{"formula": "PtY", "sg": "No. 63", "case": "compare: structure", "xc": "RPBE against the same structure relaxed again", "RPBE energy relative to the lower-energy structure reported for its trial [meV atom⁻¹]": 10}